Computed values

According to r²SCAN, F5MgSb in No. 14 has a phonon entropy Sph(50 K) of 14.7 J/(mol K), a phonon entropy Sph(100 K) of 50.4 J/(mol K), a phonon entropy Sph(200 K) of 120.4 J/(mol K), a phonon entropy Sph(298 K) of 175.7 J/(mol K), a phonon entropy Sph(600 K) of 287.7 J/(mol K) and a phonon entropy Sph(1000 K) of 374.5 J/(mol K).
At the r²SCAN level, KScS2 in R-3m shows a phonon entropy Sph(50 K) of 7.2 J/(mol K), a phonon entropy Sph(100 K) of 32.4 J/(mol K), a phonon entropy Sph(200 K) of 81.2 J/(mol K), a phonon entropy Sph(298 K) of 116.4 J/(mol K), a phonon entropy Sph(600 K) of 182.8 J/(mol K) and a phonon entropy Sph(1000 K) of 233.2 J/(mol K).
At the r²SCAN level, LiYP4O12 (lithium yttrium tetraphosphate) in No. 15 shows a phonon entropy Sph(50 K) of 16 J/(mol K), a phonon entropy Sph(100 K) of 65 J/(mol K), a phonon entropy Sph(200 K) of 173 J/(mol K), a phonon entropy Sph(298 K) of 270 J/(mol K), a phonon entropy Sph(600 K) of 504 J/(mol K) and a phonon entropy Sph(1000 K) of 709 J/(mol K).
At the r2SCAN+U level, AsCrO6Sn in No. 102 shows a phonon entropy Sph(50 K) of 3.6 J/(mol K), a phonon entropy Sph(100 K) of 22.5 J/(mol K), a phonon entropy Sph(200 K) of 77.4 J/(mol K), a phonon entropy Sph(298 K) of 132.3 J/(mol K), a phonon entropy Sph(600 K) of 260.1 J/(mol K) and a phonon entropy Sph(1000 K) of 367.2 J/(mol K).